[r2SCAN+rVV10] Ta3SiTe6 (space group Pnma, No. 62): ΔE_hull = 0.0 meV per atom, cohesive energy of the solid = 4.93 eV per atom, total DOS at the Fermi energy = 0.37 per eV per atom, unrenormalized Sommerfeld coefficient γ_0 = 8.7 mJ/(mol K²), density = 8.52 g/cc, formation energy with SOC = -0.437 eV per atom
[DFT (r2SCAN)] Ti2VAl2 (space group Amm2, No. 38): ΔE_hull = 84 meV per atom, cohesive energy of the solid = 4.54 eV per atom, total DOS at the Fermi energy = 0.54 per eV per atom, unrenormalized Sommerfeld coefficient γ_0 = 6.35 mJ/(mol K²), density = 4.27 g/cc
[DFT (r2SCAN)] Hf2Ga2Al (space group Fdd2): ΔE_hull = 0.0 meV per atom, cohesive energy of the solid = 4.97 eV per atom, total DOS at the Fermi energy = 0.48 per eV per atom, unrenormalized Sommerfeld coefficient γ_0 = 5.60 mJ/(mol K²), density = 9.95 g/cc, formation energy with SOC = -0.567 eV per atom
[PBEsol+DMFT] Co4Ga3Pb (space group P4/mmm, No. 123), on the lattice of Co4Ga3Ge: γ = 21.080 mJ/(mol K²)
[DFT (r2SCAN)] Ce2GeNbN5 (space group Cmc21, No. 36): ΔE_hull = 52 meV per atom, cohesive energy of the solid = 5.89 eV per atom, total DOS at the Fermi energy = 0.47 per eV per atom, unrenormalized Sommerfeld coefficient γ_0 = 9.99 mJ/(mol K²), density = 7.37 g/cc
[PET-MAD, harmonic, at constant volume, on a structure that the potential relaxed and DFT didn't] Zn2O(CN2) (space group Pmn21, No. 31): constant-volume heat capacity C_V at 298 K (MLIP, harmonic approximation) = 106.2 J/(mol K)
[DFT (r2SCAN)] Nb5Si3 (space group I4/mcm): vibrational entropy at 50 K = 8.8 J/(mol K), vibrational entropy at 100 K = 48.0 J/(mol K), vibrational entropy at 200 K = 135.2 J/(mol K), vibrational entropy at 298 K = 201.6 J/(mol K), vibrational entropy at 600 K = 332.0 J/(mol K), vibrational entropy at 1000 K = 432.0 J/(mol K)
[first-order quasi-harmonic phonons in HSE06 (with r2SCAN's k-mesh correction)] Ti4MoC5 (space group R-3m, No. 166): coefficient of linear thermal expansion α_L at 300 K, averaged over directions (HSE06 hybrid functional) = 6.2 ppm/°C, HSE06 mean CLTE, 300 K to 1000 K = 7.63 ppm/°C, average Grüneisen parameter at 300 K (HSE06) = 1.88, HSE06-calculated thermal pressure slope α_V·K_T at 300 K = 5.38 MPa/K, HSE06 bulk modulus (Reuss average) at 300 K = 287.7 GPa, heat capacity at constant pressure at 300 K by HSE06 = 174 J/(mol K)